formula	space group	case	functional	result
stibivanite-2M (VSb$_2$O$_5$)	-	calculated at 300 K	r2SCAN+U	median MFP of heat-carrying phonons 15 nm; median group velocity v$_g$ of the heat carriers 2.1 km/s; thermal-conductivity-weighted median phonon lifetime 7.6 ps
ScInN2	P-4m2	-	DFT-r2SCAN	E$_{form}$ -0.96 eV/atom
Mg-Pd-In compound Mg$_2$Pd$_8$In	C2/m	-	DFT-r2SCAN	reflectivity (450 nm) 55 %; reflectivity (550 nm) 59 %; reflectivity (633 nm) 62 %; reflectivity (650 nm) 62 %
lanthanum molybdenum nitride (LaMoN$_3$)	R3c	-	DFT-HSE06	calculated E$_g$ 1.98 eV